Computed values

Task: estimate the r²SCAN result for CdZn3Se4 [P-43m].
Answer: Fröhlich effective mass for holes 0.71 m0 and Fröhlich-model mass m* of conduction electrons 0.12 m0